At the r2SCAN+rVV10 level, rhombohedral Ag4 Bi3 Ge1 Te8 (space group #166) shows an average volume per atom of 28.0 Å^3/atom.

At the r²SCAN level, a (111)-oriented cubic Cu1 Li1 Te1 surface (space group #216) shows a surface energy γ of 0.56 J/m².

At the r2SCAN+rVV10 level, rhombohedral As1 In2 Ni3 (space group #166) (on the lattice of Mg2Ni3As) shows a D(E) averaged from about 0.2 eV below to about 0.2 eV above EF of 0.445 states/eV per atom.

According to r²SCAN, rhombohedral Bi1 Ca2 In1 O6 (space group #148) has a bulk modulus B of 124 GPa.

At the PET-MAD-S 1.6 (machine-learned potential) level, tetragonal Cu1 Mg2 Sn1 (space group #123) shows a heat of formation of -0.07 eV/atom.

According to r²SCAN, rhombohedral Ag9 Mg2 Sr1 (space group #166) has an Ag–Ag nearest-neighbor distance of 2.72 Å, a NN Mg–Ag separation of 3.12 Å and a NN Sr–Ag separation of 3.23 Å.

According to HISS, tetragonal As2 Bi1 Cs1 Zn4 (space group #123) (-1% uniaxial strain along [001]) has a lowest Γ-point phonon frequency excluding acoustic modes (imaginary reported as negative) of -32.77 cm⁻¹.

At the r²SCAN level, tetragonal Ga1 In1 Sc1 Zr1 (space group #99) shows a μ0M of 0.084 T and a spin polarisation P(EF) of 28 %.

According to r2SCAN+rVV10, a random solid solution of HgxPb1−xTe (x = 0.939) (space group #216) (remark: The cell didn't keep the structure that is given, since its atoms moved up to 2.0 Å from their sites, so its values are those of a distorted form; The semilocal gap was 0.24 eV narrower at other k-points than at the end members' valleys, so the gap is too wide by about that) has a heat of formation of -0.16 eV/atom.

At the GGA-PBEsol level, HfZrMoRh (space group F-43m) shows an average volume per atom of 17.2 Å^3/atom.

At the r²SCAN level, hexagonal Al3 Pd2 Pt1 Zr3 (space group #189) shows an imaginary part of the interband dielectric function at 3 eV of 13 and an imaginary part of the interband dielectric function at 5 eV of 12.

At the r2SCAN+rVV10 level, BiCuSe3 (space group C2/m) shows an occupied Se 4p band center relative to the Fermi level of -3.37 eV.

At the r²SCAN level, orthorhombic Cs1 Ni1 Pu2 S4 (space group #63) shows a density of states at the Fermi level of 0.34 per eV per atom.

At the HSE06 + spin-orbit coupling level, p-type conduction in orthorhombic S1 Se1 Sn2 (space group #31) shows a Seebeck coefficient S at T = 600 K and doping concentration 1e+18 cm⁻³ of 566 uV/K, a Seebeck coefficient S at T = 600 K and doping concentration 1e+19 cm⁻³ of 368 uV/K, a Seebeck coefficient S at T = 600 K and doping concentration 1e+20 cm⁻³ of 177 uV/K and a Seebeck coefficient S at T = 600 K and doping concentration 1e+21 cm⁻³ of 50 uV/K.

At the DFT-LDA level, trigonal Li1 Na1 Te2 Zn1 (space group #156) shows a calculated smallest direct gap of 0.689 eV.

At the HSE level, Be on B's site next to C on N's site in h-BN (space group P63/mmc) (remark: shallow levels aren't counted) shows a q_max (most positive stable charge) of 1 e and a minimum stable charge of -2 e.